DFT results

SevenNet-0 (machine-learned potential) run on orthorhombic NiCu2Al3 [No. 74] finished: highest zone-centre vibration of the computed cell = 353.0 cm⁻¹, energy of mixing from AlCu and AlNi in the P6/mmm structure = -12.32 meV/atom
r²SCAN run on orthorhombic SrBa2O3 [No. 70], nitrogen dopant on an oxygen site (NO) (site 1 of 2), 1 out of 12 (remark: doubtful: differences from other cells or methods may come from unequal k-meshes, smearings or other settings) finished: largest spin moment on one atom = 0.836 μB
HSE06 with spin–orbit coupling run on diamond cubic silicon [No. 227] finished: undoped carriers of each sign (600 K) = 1.4e+15 per cm³, undoped carriers of each sign (900 K) = 1.1e+17 per cm³
r2SCAN+rVV10 with HSE06 band edges run on film of full-Heusler Co2MnAl (100) on orthorhombic InGaN2 (100) [wurtzite (11-20)] (remark: this method failed a lab check: a barrier's change between two metals on one substrate) finished: electron barrier = -0.11 eV, hole barrier = 1.70 eV
LDA run on triclinic CdMg5S2Se4 [No. 1] finished: electron effective mass = 0.18 m_e
r²SCAN run on Al2O3 [P2/c] finished: hole mass (along a) = 1.7 m_e, hole mass (along b) = 1.7 m_e
r²SCAN run on Na2CN2 [C2/m], at 300 K finished: cubic forces at classical thermal displacements percent of harmonic = 18
BEEF-vdW run on orthorhombic BiSn2Ni3 [No. 63] finished: formation energy = -0.14 eV/atom
r2SCAN with HSE06 band edges run on tetragonal zinc silicate [No. 122], nitrogen dopant on an oxygen site (NO), in the growth regime where the defect forms most readily finished: formation energy with Fermi level in mid gap = 2.17 eV
r2SCAN+rVV10 run on Pa2OBr8 [Immm] finished: electron effective mass = 30.00 m_e
AM05 run on cubic perovskite potassium nickel trifluoride finished: isotropic shear modulus = 41.1 GPa, isotropic Young's modulus = 105 GPa, isotropic Poisson's ratio = 0.281, elastic constant C11 = 151 GPa, elastic constant C12 = 45.0 GPa, elastic constant C13 = 45.0 GPa [experimental value: shear modulus 45.6 GPa (cubic perovskite, 298 K, Hill average of measured single-crystal elastic constants, ultrasonic pulse), Poisson's ratio 0.273 (perovskite, 298 K, Hill average of measured single-crystal constants, ultrasonic pulse)]
r2SCAN+rVV10 run on hexagonal SnIrU [No. 189] finished: shear modulus = 51 GPa, Young's modulus = 138 GPa